Computed values

[PET-OMat-S+D3(BJ) (machine-learned potential)] AgLiIn2Te4 (space group Aem2): volume of the conventional unit cell (Z = 4) = 1048 Å³
[DFT-r2SCAN] CsLuNb2O8Rb2 (space group P-3m1): cell volume V = 264.0 Å³, number of formula units Z = 1
[DFT-r2SCAN] Ir2MgSc3 (space group P4/mmm): volume of the unit cell (6 atoms) = 116.6 Å³
[DFT-HSE06] Al3As6Ga2In (space group P3m1) (remark: doubtful: the cell may not be fully relaxed): volume of the unit cell (Z = 1) = 283.3 Å³
[PW91] B2 MgAu (space group Pm-3m): unit cell volume (2 atoms) = 35.66 Å³
[rVV10] Br2Cr (space group C2/m) (remark: not the ground state): volume of the unit cell (6 atoms) = 162.7 Å³, volume per atom = 27.12 Å³
[DFT (LDA)] KRbTe (space group F-43m): unit-cell volume (Z = 4) = 540.9 Å³
[DFT-r2SCAN] Ba4Bi2O12PbSn (space group R-3): cell volume V (hexagonal axes) = 947.4 Å³, number of atoms in the cell = 60